Calculated properties

Si$_{2}$ON$_{2}$ (space group Cmc2$_{1}$, #36) was studied in r²SCAN, where its ferroelectric switching barrier (upper bound) equals 359 meV/atom, its upper bound on the theoretical polarization switching field equals 91.6 MV/cm and its energy of the nonpolar reference structure relative to the polar phase equals 359 meV/atom. Within r²SCAN, AlVO4 (space group Pnc2) is found to have a ferroelectric switching barrier (upper bound) of 356 meV/atom, an upper bound on the theoretical polarization switching field of 233 MV/cm and an energy of the nonpolar reference structure relative to the polar phase of 356 meV/atom. Within r²SCAN, SrSi$_{6}$N$_{8}$ (space group Imm2, #44) is found to have a ferroelectric switching barrier (upper bound) of 383 meV/atom, an upper bound on the theoretical polarization switching field of 75.2 MV/cm and an energy of the nonpolar reference structure relative to the polar phase of 383 meV/atom.